DFT results

Q: What does DFT (r2SCAN) give for Ba2AlTeO6 (space group R-3m)?
A: The mean electron mass is 2.00 electron masses.

Task: estimate the r²SCAN and HSE06 result for Sr8RhSi2O14 (space group C2).
Answer: strongest infrared line 890 cm-1, strongest infrared line's intensity 1518 km/mol, total infrared intensity 15694 km/mol and highest polar longitudinal frequency 973 cm-1

Task: estimate the r²SCAN with HSE06 band edges result for N on O's site in CsSm(CO3)2 (space group C2/c) (site 8f at 0.09 0.38 0.1).
Answer: unpaired electrons (charge 0) 1 and unpaired electrons (charge -1) 0.00

Task: estimate the DFT (r2SCAN) result for Bi2GaZr3Hf3 (space group P-62m).
Answer: field gradient Vzz (Hf) -17.3 ×10²¹ V/m², field gradient's asymmetry (Hf) 0.80, quadrupole coupling size (Hf) 1408 MHz, highest NQR line (Hf) 281 MHz, field gradient Vzz (Zr) 0.96 ×10²¹ V/m² and field gradient's asymmetry (Zr) 0.34

Task: estimate the DFT (r2SCAN) result for AgCu4Tm (space group F-43m) (remark: 4f moments left out).
Answer: net moment 0.00 μB per atom

When SeO2 (downeyite, P42/mbc) is measured, the density is 4.161 g/cm³ (X-ray).
Task: estimate the r²SCAN+rVV10 result for SeO2 (space group Pbca).
Answer: density 4.38 g/cm³, energy above competing phases 48 meV/atom and cohesive energy 3.50 eV/atom

Q: What does DFT (r2SCAN) give for RuYCaSrO6 (space group Pc)?
A: The energy above hull is 17 meV/atom, the cohesive energy is 5.86 eV/atom and the density is 5.20 g/cm³.

Q: What does DFT (PBEsol) give for wurtzite CuH (+2.4% (0001) biaxial strain)?
A: The computed smallest direct gap is 1.348 eV.

Task: estimate the DFT (r2SCAN) result for SnMgF4 (space group P-1).
Answer: electron mass (at 14° from [110]) 0.59 m_e, electron mass (at 19° from [1−10]) 1.7 m_e and electron mass (at 3° from the normal to the ab plane) 8.9 m_e

Task: estimate the DFT (r2SCAN) result for Pb4IF7 (space group Cmcm).
Answer: field gradient Vzz (I) 0.45 ×10²¹ V/m², field gradient's asymmetry (I) 1, quadrupole coupling size (I) 7.46 MHz and highest NQR line (I) 1.97 MHz

Task: estimate the DFT (PBEsol) result for Al5CuTi2 (space group Cmmm).
Answer: elastic Debye temperature 621.5 K

Task: estimate the DFT (r2SCAN) result for Sc4Se3STe2 (space group C2) (+2% (010) biaxial strain).
Answer: lowest optical phonon at the zone centre (negative if imaginary) 34.09 cm⁻¹

Q: What does DFT (r2SCAN) give for InCu9Mg2 (space group R-3m)?
A: The mean Bader charge (Mg) is 1.57 e, the mean Bader charge (Cu) is -0.40 e and the mean Bader charge (In) is 0.48 e.

Q: What does r²SCAN+rVV10 give for CeSr2S4 (space group Pbam)?
A: The volume is 26.7 Å³ per atom.

Task: estimate the DFT (r2SCAN) result for Ca3Mg7Sn4 (space group C2/m).
Answer: resistivity times mean free path along worst axis 54.4 ×10⁻¹⁶ Ω m²

Task: estimate the r²SCAN+rVV10 result for Bi2Pd2Sr (space group P21/m).
Answer: volume 25.1 Å³ per atom